First-principles data

monoclinic RbPuIrO6 [C2/m] was studied in DFT-r2SCAN, where its sizes of spin moments (with spin-orbit coupling, O) equals 0.07 μB and its net spin moment (with spin-orbit coupling) equals 2.01 μB per formula unit.

monoclinic Tl2Ag2PaSe4 [C2/m] was studied in r2SCAN+rVV10, where its electrons per atom (filled shells, Tl 6s) equals 1.9, its band centre from the valence band top (filled shells, Tl 6s) equals -5.47 eV, its electrons per atom (filled shells, Tl 6p) equals 1.0, its electrons per atom (filled shells, Ag 4d) equals 9.8, its band centre from the valence band top (filled shells, Ag 4d) equals -4.67 eV and its electrons per atom (filled shells, Pa 6d) equals 2.4.

Within DFT-r2SCAN, Zr3Cu2In3 [P-62m] (remark: metallic, and in good metals electrons carry most of the heat) is found to have a bulk over shear modulus of 2.20, a longitudinal sound speed of 4.71 km/s, a transverse sound speed of 2.51 km/s, a mean sound speed of 2.80 km/s, a Debye temperature of 309 K and a minimum lattice thermal conductivity of 0.74 W/(m K).

Within DFT-r2SCAN, tetragonal Ca5Au2In [I4/mcm] is found to have a bulk modulus of 37 GPa.